First-principles data

Within DFT-PBEsol, rhombohedral ordered In0.5Ga0.5N (R-3m, No. 166) is found to have a volume of the conventional unit cell (hexagonal axes) of 131.3 Å³ and a number of atoms in the cell of 12. orthorhombic Y2AgSe (Cmcm, No. 63) was studied in DFT-r2SCAN, where its volume of the conventional unit cell equals 392.3 Å³ and its number of atoms in the cell equals 16. Within DFT-HSE06, hexagonal CsScS2 (P63/mmc, No. 194) is found to have a volume of the conventional unit cell (Z = 2) of 206.3 Å³. WRh3 (P63/mmc) was studied in AM05, where its volume of the conventional unit cell equals 110.3 Å³ and its number of formula units Z equals 2. hexagonal WAl2 (P6422, No. 181) was studied in PET-MAD-S 1.6 (machine-learned potential), where its volume of the conventional unit cell equals 136.0 Å³ and its number of atoms in the cell equals 9. tetragonal BiGa2S4 (P4/nnc, No. 126) was studied in r²SCANh, where its volume of the conventional unit cell equals 696.1 Å³ and its number of atoms in the cell equals 28. monoclinic Al5Sb2P2As (C2, No. 5) was studied in MACE-MPA-0 (machine-learned potential), where its volume of the conventional unit cell (20 atoms) equals 486.8 Å³. Within MACE-MPA-0 (machine-learned potential), monoclinic ordered Al0.5Ga0.5O (Cc, No. 9) is found to have a volume of the conventional unit cell (16 atoms) of 245.1 Å³. tetragonal lead zirconate titanate 50/50 (P4/mmm, No. 123) was studied in SevenNet-0 (machine-learned potential), where its volume of the conventional unit cell equals 137.0 Å³ and its number of atoms in the cell equals 10. hexagonal PdNi5 (P-62m, No. 189) was studied in MEAM (force field), where its volume of the conventional unit cell (Z = 1) equals 70.28 Å³. chalcopyrite magnesium silicon nitride (I-42d, No. 122) was studied in PET-MAD-S 1.6 (machine-learned potential), where its volume of the conventional unit cell equals 169.0 Å³ and its number of formula units Z equals 4. Within AM05, cubic TiPdNiAl (F-43m, No. 216) is found to have a volume of the conventional unit cell of 217.7 Å³, a number of atoms in the cell of 16 and a volume per atom of 13.61 Å³. LaIrSi3 (I4mm) was studied in DFT-r2SCAN, where its volume of the conventional unit cell (10 atoms) equals 181.5 Å³. Within r²SCAN+U, orthorhombic KV3F9 (Amm2, No. 38) is found to have a volume of the conventional unit cell of 383.0 Å³, a number of atoms in the cell of 26 and a volume per atom of 14.73 Å³. monoclinic K4In2O5 (P21/c, No. 14) was studied in DFT-r2SCAN, where its volume of the conventional unit cell (22 atoms) equals 413.2 Å³. monoclinic sulfur(VI) oxide (P21/c, No. 14) was studied in rVV10, where its volume of the conventional unit cell equals 211.5 Å³, its number of atoms in the cell equals 16 and its volume per atom equals 13.22 Å³.